| Formula | Space group | Theory | Remark | Net moment [μB/formula unit] |
|---|---|---|---|---|
| monoclinic Y2NICl2 | C2/m | r2SCAN+rVV10 | - | 0.00 |
| orthorhombic RaGe | Cmcm | DFT (r2SCAN) | - | 0.00 |
| tetragonal BeHgSe2 | I-42d | r2SCAN+rVV10 | - | 0.00 |
| hexagonal CrPI | P-6m2 | RPBE | another spin order may be lower | 2.63 |
| tetragonal AuNiPt8 | P4/m | HISS | doubtful; another spin order may be lower | 5.02 |
| tetragonal ThNd2N3 | I4/mmm | DFT (PBEsol) | 4f moments left out | 0.00 |
| tetragonal Co2BaP4 | I4/mmm | DFT (r2SCAN) | - | 0.00 |
| tetragonal NbSiS | P4/nmm | r2SCAN+rVV10 | - | 0.00 |
| cubic InPdLi2 | F-43m | DFT (PBEsol) | - | 0.00 |
| tetragonal VTlCs2S4 | I-42m | DFT (PBE) | - | 0.00 |
| tetragonal Al4Fe5Si | P4/mmm | vdW-DF2 | - | 2.04 |
| monoclinic IrNiGe2 | P21 | r2SCAN+rVV10 | - | 0.00 |
| cubic AgCu4Gd | F-43m | DFT (r2SCAN) | the magnetic order is undecided | 0.00 |
| tetragonal AlCo5Fe2B2 | P4/mbm | DFT (r2SCAN) | - | 10.48 |
| MnRuCl6 | C2/m | r2SCAN+rVV10 | another spin order may be lower | 6.86 |
| BaOs2Ge2 | I4/mmm | DFT (r2SCAN) | - | 0.00 |
| rhombohedral MgAg6F12 | R-3 | DFT (r2SCAN) | - | 4.00 |
| Heusler Ni2MnSn | Fm-3m | DFT (r2SCAN) | - | 4.4 |
| monoclinic Ga2Na2Se3 | C2/m | DFT (r2SCAN) | - | 0.00 |
| Fe4Rh | I4/m | MS2 | - | 11.21 |
| NbMoIr2Co4 | Amm2 | DFT (r2SCAN) | another spin order may be lower | 3.23 |
| CrPt5 | P-62m | DFT (r2SCAN) | other calculations of this phase find no net moment | 2.73 |
| rhombohedral AlCo | R-3m | DFT (PBE) | another spin order may be lower | 0.68 |
| tetragonal Ga4InIrNd | P4/mmm | DFT (r2SCAN) | doubtful: the run may have ended in a false, metastable or unconverged electronic or spin state | 0.29 |